First-principles data

band alignment in G0W0 (on r²SCAN's bands) run on (100)-oriented Sn6Y3N11 surface (space group P4bm) (remark: the crystal distorts in a learned potential) finished: G0W0 ionization potential of the most stable surface = 5.89 eV, surface electron affinity from one-shot GW = 3.83 eV